Ce$_2$LaO$_4$Br (No. 10)
functional: r2SCAN+U
CBM effective mass: 0.55 m0

Ca3Au9Al2 (Immm)
functional: r2SCAN
electric field gradient V$_{zz}$ at Al: -1.56 ×10²¹ V/m²
EFG asymmetry parameter η at the Al site: 0.54
Al NQCC (absolute value): 5.53 MHz
highest Al NQR frequency: 1.58 MHz

Pnma YCuS2(001) on P3121 Te(10-10)
functional: r2SCAN+rVV10 with HSE06 band edges
valence-band offset (film minus the substrate): -1.08 eV
conduction-band offset (film minus the substrate): 1.16 eV

MnCoNiAl (Pmmm)
functional: r2SCAN
mass density: 7.03 g cm⁻³
formation energy with respect to competing phases: 41 meV atom⁻¹
atomization energy per atom: 4.51 eV/atom
electronic DOS g(E$_F$): 0.28 per eV per atom

a-N$_{0.5714}$Si$_{0.4286}$, Au atom occupying a Si site (Au$_\text{Si}$), mean of the individual site values
functional: HSE06
remark: this method missed its lab check in oxides; a learned potential made the glass; only 3 of 6 sites gave a value
vertical trap level above the valence band edge for q = -1 → 0: 0.35 eV
vertical defect level below E$_c$, charge state -1 to 0: 4.00 eV

low-temperature TiNaSi$_2$O$_6$ pyroxene
functional: r2SCAN+U
electric field gradient V$_{zz}$ at Na: 1.31 ×10²¹ V/m²
EFG asymmetry parameter η at the Na site: 0.34
Na NQCC (absolute value): 3.30 MHz
highest Na NQR frequency: 1.68 MHz
electric field gradient V$_{zz}$ at Ti: 6.80 ×10²¹ V/m²
EFG asymmetry parameter η at the Ti site: 0.26

In$_4$NAs$_2$Sb (No. 160), neutral H at an interstitial site (H$_\text{i}$), 32-atom supercell, elemental reference states
functional: PBEsol
formation energy E$_f$: -1.49 eV

Cu$_2$UGe$_2$ (No. 139)
functional: r2SCAN
V/N: 17.1 Å³ per atom

ZnPb$_6$S$_2$Se$_5$ (No. 160)
functional: r2SCAN
CBM effective mass: 0.76 m0

BeCN$_2$ (No. 122)
functional: r2SCAN
unit-cell parameter a: 7.722 angstrom
c-axis length: 5.053 angstrom
mass density: 2.162 g cm⁻³
mean nearest-neighbour distance: 1.345 angstrom
mean interatomic distance between carbon and its 2 nearest neighbouring atoms: 1.219 angstrom

CuZn(110) on BN(0001) (layered boron nitride structure)
functional: r2SCAN+rVV10
interfacial spacing d: 3.57 angstrom

film of cubic CdSe (110) on cubic Cu$_2$O (110)
functional: r2SCAN+rVV10 with HSE06 band edges
valence-band offset (film minus the substrate): -0.378 eV
conduction-band offset (film minus the substrate): -0.940 eV

BaAl2Sn2 (Pnma)
functional: r2SCAN
number of 5p electrons per tin atom in filled states: 3.2
E$_F$-referenced center of mass of the occupied Sn 5p partial DOS: -2.79 eV

Fm-3m Ag(110) on Ibam Ba2ZnAs2(010)
functional: r2SCAN+rVV10
d$_{min}$ (film–substrate): 2.71 angstrom
interface dipole Δ: 2.02 eV

C$_{14}$H$_{12}$CuN$_6$O$_2$S$_2$ (No. 2)
functional: r2SCAN+rVV10
number of 3d electrons per copper atom in filled states: 9.2
occupied Cu 3d band center relative to the valence band maximum: -2.75 eV
number of 2p electrons per carbon atom in filled states: 2.4
occupied C 2p band center relative to the valence band maximum: -5.47 eV
number of 2p electrons per oxygen atom in filled states: 4.7
occupied O 2p band center relative to the valence band maximum: -4.71 eV

OsErB$_2$ (No. 62)
functional: r2SCAN
interband ε$_2$ at 0.5 eV: 58
interband ε$_2$ at 0.75 eV: 27
interband ε$_2$ at 1 eV: 17
interband ε$_2$ at 1.25 eV: 15
interband ε$_2$ at 1.5 eV: 21
interband ε$_2$ at 2 eV: 20

CaFe2O4-type Sc$_2$SrO$_4$, conduction-band electrons
functional: r2SCAN + SOC
Seebeck coefficient S at room temperature and doping concentration 1e+18 cm⁻³: -492 μV K⁻¹
Seebeck coefficient S at room temperature and doping concentration 1e+19 cm⁻³: -296 μV K⁻¹
Seebeck coefficient S at room temperature and doping concentration 1e+20 cm⁻³: -123 μV K⁻¹
Seebeck coefficient S at room temperature and doping concentration 1e+21 cm⁻³: -32 μV K⁻¹

Zr$_5$Hf$_4$Mg (No. 123), neutral N at an interstitial site (N$_\text{i}$), 40 atoms per supercell
functional: r2SCAN
average DOS within approximately ±0.4 eV of the Fermi level: 1.117 states/eV per atom

ferroelectric orthorhombic HfO$_2$, W atom occupying a Hf lattice site (W$_\text{Hf}$)
functional: r2SCAN
(2+/+) CTL above the VBM: 2.40 eV
(+/0) CTL above the VBM: 2.75 eV
acceptor ionization energy (0/−): 4.10 eV
(−/3−) CTL above the VBM: 4.28 eV

Nb$_3$Se$_2$ (No. 166)
functional: PET-OMat-S (machine-learned potential)
formation energy per atom: -0.19 eV/atom

Li4SrSb2 (R-3m)
functional: HSE06
calculated E$_{gap}$: 1.15 eV

cubic Al (111) on rhombohedral Te$_4$O$_9$ (0001)
functional: r2SCAN+rVV10
d$_{min}$ (film–substrate): 1.80 angstrom
interface dipole Δ: 0.202 eV

SrAg$_2$Cs$_3$Br$_9$ (No. 164)
functional: r2SCAN+rVV10
position of the reflectivity dip: 530 nm
reflectivity at the bottom of the spectral dip: 0.0 %

a-La$_{18.18}$O$_{63.64}$Si$_{18.18}$, N atom occupying an O site (N$_\text{O}$), mean of the individual site values
functional: HSE06
remark: this method missed its lab check; a learned potential made the glass
vertical trap level above the valence band edge for q = 0 → +1: -0.02 eV
vertical defect level below E$_c$, charge state 0 to +1: 5.88 eV
vertical trap level above the valence band edge for q = 0 → -1: 3.62 eV
vertical defect level below E$_c$, charge state 0 to -1: 2.22 eV
vertical trap level above the valence band edge for q = -1 → 0: 0.70 eV
vertical defect level below E$_c$, charge state -1 to 0: 5.14 eV